Q: What does r²SCAN+rVV10 give for monoclinic CuSeO3 [P2_1/c]?
A: The high-frequency edge of the phonon DOS is 846 1/cm, the maximum longitudinal phonon frequency at the Gamma point is 846 1/cm, the average phonon wavenumber is 355 1/cm, the equivalent Debye temperature for the first phonon frequency moment is 682 K, the largest phonon DOS gap is 42 1/cm and the zero-point vibrational energy (ZPVE) is 66.1 meV per atom.

Q: What does r²SCAN give for orthorhombic YOF [Pbca]?
A: The high-frequency edge of the phonon DOS is 595 1/cm, the maximum longitudinal phonon frequency at the Gamma point is 595 1/cm, the average phonon wavenumber is 301 1/cm, the equivalent Debye temperature for the first phonon frequency moment is 577 K, the largest phonon DOS gap is 0 1/cm and the zero-point vibrational energy (ZPVE) is 55.9 meV per atom.

Task: estimate the r²SCAN result for monoclinic Au3SnP7 [P2_1/m] (remark: may be too low, without LO-TO splitting).
Answer: high-frequency edge of the phonon DOS 470 1/cm

Q: What does r²SCAN give for orthorhombic La2Ni3 [Cmce]?
A: The high-frequency edge of the phonon DOS is 232 1/cm.

Q: What does r²SCAN give for cubic TiFeRhAl [F-43m]?
A: The high-frequency edge of the phonon DOS is 424 1/cm, the maximum longitudinal phonon frequency at the Gamma point is 359 1/cm, the average phonon wavenumber is 255 1/cm, the equivalent Debye temperature for the first phonon frequency moment is 489 K, the largest phonon DOS gap is 17 1/cm and the zero-point vibrational energy (ZPVE) is 47.4 meV per atom.

Q: What does r²SCAN give for rhombohedral Sr4HfO6 [R-3c]?
A: The high-frequency edge of the phonon DOS is 631 1/cm, the average phonon wavenumber is 260 1/cm, the equivalent Debye temperature for the first phonon frequency moment is 498 K, the largest phonon DOS gap is 58 1/cm, the zero-point vibrational energy (ZPVE) is 48.3 meV per atom and the constant-volume specific heat capacity at 298 K is 0.376 J/(g K).

Task: estimate the r²SCAN result for hexagonal Sr3(BO3)As [P6_3/mmc].
Answer: high-frequency edge of the phonon DOS 1305 1/cm, maximum longitudinal phonon frequency at the Gamma point 1291 1/cm, average phonon wavenumber 345 1/cm, equivalent Debye temperature for the first phonon frequency moment 662 K, largest phonon DOS gap 296 1/cm and zero-point vibrational energy (ZPVE) 64.2 meV per atom

Task: estimate the r²SCAN+rVV10 result for La4Te3S4 [C2/m].
Answer: high-frequency edge of the phonon DOS 304 1/cm and maximum longitudinal phonon frequency at the Gamma point 301 1/cm

Task: estimate the r²SCAN+rVV10 result for cubic Hg3Te2Br2 [I2_13].
Answer: high-frequency edge of the phonon DOS 183 1/cm, maximum longitudinal phonon frequency at the Gamma point 183 1/cm, average phonon wavenumber 81 1/cm, equivalent Debye temperature for the first phonon frequency moment 155 K, largest phonon DOS gap 37 1/cm and zero-point vibrational energy (ZPVE) 15.0 meV per atom

Task: estimate the r²SCAN result for rhombohedral Sr3Y(BO3)3 [R-3].
Answer: high-frequency edge of the phonon DOS 1355 1/cm, maximum longitudinal phonon frequency at the Gamma point 1355 1/cm, average phonon wavenumber 462 1/cm, equivalent Debye temperature for the first phonon frequency moment 886 K, largest phonon DOS gap 250 1/cm and zero-point vibrational energy (ZPVE) 85.9 meV per atom

Task: estimate the r²SCAN+rVV10 result for rhombohedral MgCdTe2 [R3m].
Answer: high-frequency edge of the phonon DOS 279 1/cm, maximum longitudinal phonon frequency at the Gamma point 279 1/cm, average phonon wavenumber 131 1/cm, equivalent Debye temperature for the first phonon frequency moment 251 K, largest phonon DOS gap 78 1/cm and zero-point vibrational energy (ZPVE) 24.3 meV per atom

Q: What does r²SCAN give for orthorhombic Ca2HfO4 [Pbca]?
A: The high-frequency edge of the phonon DOS is 758 1/cm, the average phonon wavenumber is 316 1/cm, the equivalent Debye temperature for the first phonon frequency moment is 606 K, the largest phonon DOS gap is 53 1/cm, the zero-point vibrational energy (ZPVE) is 58.7 meV per atom and the constant-volume specific heat capacity at 298 K is 0.437 J/(g K).

Q: What does r²SCAN give for Ba2ZnRhO6 [Fm-3m] (remark: may be too low, without LO-TO splitting)?
A: The high-frequency edge of the phonon DOS is 688 1/cm.

Task: estimate the r²SCAN result for pyrochlore Tm2Ti2O7.
Answer: high-frequency edge of the phonon DOS 831 1/cm, average phonon wavenumber 342 1/cm, equivalent Debye temperature for the first phonon frequency moment 656 K, largest phonon DOS gap 92 1/cm, zero-point vibrational energy (ZPVE) 63.6 meV per atom and constant-volume specific heat capacity at 298 K 0.390 J/(g K)

Task: estimate the r²SCAN result for monoclinic CuMg5O6 [C2/m].
Answer: high-frequency edge of the phonon DOS 671 1/cm, maximum longitudinal phonon frequency at the Gamma point 671 1/cm, average phonon wavenumber 378 1/cm, equivalent Debye temperature for the first phonon frequency moment 725 K, largest phonon DOS gap 0 1/cm and zero-point vibrational energy (ZPVE) 70.2 meV per atom

Q: What does r²SCAN give for monoclinic La2MnTiS6 [P2_1/c]?
A: The high-frequency edge of the phonon DOS is 362 1/cm, the maximum longitudinal phonon frequency at the Gamma point is 362 1/cm, the average phonon wavenumber is 186 1/cm, the equivalent Debye temperature for the first phonon frequency moment is 356 K, the largest phonon DOS gap is 0 1/cm and the zero-point vibrational energy (ZPVE) is 34.5 meV per atom.

Q: What does r²SCAN+rVV10 give for triclinic GaPSe2S2 [P1]?
A: The high-frequency edge of the phonon DOS is 550 1/cm, the maximum longitudinal phonon frequency at the Gamma point is 547 1/cm, the average phonon wavenumber is 226 1/cm, the equivalent Debye temperature for the first phonon frequency moment is 434 K, the largest phonon DOS gap is 58 1/cm and the zero-point vibrational energy (ZPVE) is 42.1 meV per atom.

Q: What does r²SCAN give for CaTeO4 [Pbcn]?
A: The high-frequency edge of the phonon DOS is 803 1/cm, the maximum longitudinal phonon frequency at the Gamma point is 803 1/cm, the average phonon wavenumber is 381 1/cm, the equivalent Debye temperature for the first phonon frequency moment is 731 K, the largest phonon DOS gap is 36 1/cm and the zero-point vibrational energy (ZPVE) is 70.9 meV per atom.

Task: estimate the r²SCAN+rVV10 result for Ba8SrSb6 [R-3].
Answer: high-frequency edge of the phonon DOS 141 1/cm, maximum longitudinal phonon frequency at the Gamma point 141 1/cm, average phonon wavenumber 79 1/cm, equivalent Debye temperature for the first phonon frequency moment 152 K, largest phonon DOS gap 0 1/cm and zero-point vibrational energy (ZPVE) 14.8 meV per atom

Q: What does r²SCAN+rVV10 give for monoclinic Ba5SrTe6 [C2/m]?
A: The high-frequency edge of the phonon DOS is 145 1/cm, the maximum longitudinal phonon frequency at the Gamma point is 145 1/cm, the average phonon wavenumber is 84 1/cm, the equivalent Debye temperature for the first phonon frequency moment is 161 K, the largest phonon DOS gap is 0 1/cm and the zero-point vibrational energy (ZPVE) is 15.6 meV per atom.

Task: estimate the r²SCAN result for monoclinic Al2Si2O7 [C2/c].
Answer: high-frequency edge of the phonon DOS 1182 1/cm, maximum longitudinal phonon frequency at the Gamma point 1182 1/cm, average phonon wavenumber 539 1/cm, equivalent Debye temperature for the first phonon frequency moment 1034 K, largest phonon DOS gap 48 1/cm and zero-point vibrational energy (ZPVE) 100.2 meV per atom

Task: estimate the r²SCAN result for rhombohedral GaNb3(PO4)6 [R3].
Answer: high-frequency edge of the phonon DOS 1307 1/cm, maximum longitudinal phonon frequency at the Gamma point 1307 1/cm, average phonon wavenumber 507 1/cm, equivalent Debye temperature for the first phonon frequency moment 972 K, largest phonon DOS gap 243 1/cm and zero-point vibrational energy (ZPVE) 94.2 meV per atom

Q: What does r²SCAN give for hexagonal MnSb?
A: The high-frequency edge of the phonon DOS is 236 1/cm, the average phonon wavenumber is 136 1/cm, the equivalent Debye temperature for the first phonon frequency moment is 261 K, the largest phonon DOS gap is 19 1/cm, the zero-point vibrational energy (ZPVE) is 25.3 meV per atom and the constant-volume specific heat capacity at 298 K is 0.271 J/(g K).

Q: What does r²SCAN give for K2Ge(IO3)6 [R-3]?
A: The high-frequency edge of the phonon DOS is 833 1/cm, the maximum longitudinal phonon frequency at the Gamma point is 833 1/cm, the average phonon wavenumber is 338 1/cm, the equivalent Debye temperature for the first phonon frequency moment is 649 K, the largest phonon DOS gap is 110 1/cm and the zero-point vibrational energy (ZPVE) is 62.9 meV per atom.